Calculated properties

orthorhombic TiTaCu2 (space group Pmmm, no. 47) by PET-OMAD-S (machine-learned potential) => bulk modulus 149 GPa
orthorhombic CaLaPdAu (space group Amm2, no. 38), (011) facet, Ca termination above Pd by r²SCAN => work function 2.5 eV
hexagonal FeNiSi (space group P-62m, no. 189) by r²SCAN => largest spin moment within a sphere 2.55 μB
orthorhombic Rb5NbS4F2 (space group Amm2, no. 38) by r²SCAN+rVV10 => calculated least direct gap 2.96 eV
BaCaCdSb2 (space group Cmc21) by r²SCAN+rVV10 => quadrupole coupling size (Ca) 1.22 MHz, highest NQR line (Ca) 0.261 MHz, field gradient Vzz (Cd) 5.07 ×10²¹ V/m², field gradient's asymmetry (Cd) 0.60
tetragonal MgPt12In3 (space group P4/mmm, no. 123) by r²SCAN (remark: metallic, and in good metals electrons carry most of the heat) => bulk over shear modulus 3.00, longitudinal sound speed 4.21 km/s, transverse sound speed 2.02 km/s, mean sound speed 2.27 km/s, Debye temperature 269 K, minimum lattice thermal conductivity 0.72 W/(m K)
tetragonal MgPd2Ga (space group P4/mmm, no. 123) by PET-OMat-S (machine-learned potential) => elastic constant C44 58.33 GPa, Poisson's ratio (Hill average) 0.382, longitudinal speed of sound in a polycrystal 4.359 km/s, transverse speed of sound in a polycrystal 1.903 km/s, elastic Debye temperature 257.2 K
GdInPo2 (space group R-3m) by HSE => calculated band gap 0.1 eV
KNbO3/SrZrO3 heterojunction on a (001) KTaO3 substrate by a dielectric-dependent hybrid with spin–orbit coupling (remark: this method failed a lab check: barrier for electrons) => electron barrier from the first layer into the second 2.581 eV
cubic PtAl(110) deposited on cubic ZnTe(110) by r²SCAN+rVV10 => shortest distance across 2.48 Å, interface dipole 0.39 eV
HfRh7As2 (space group I4/mmm) by r²SCAN => states at Fermi level with spin-orbit coupling 0.66 per eV per atom
tetragonal Zr5TaRu4 (space group P4/mmm, no. 123) by r²SCAN => mean interband ε2 from 800 to 2500 nm 37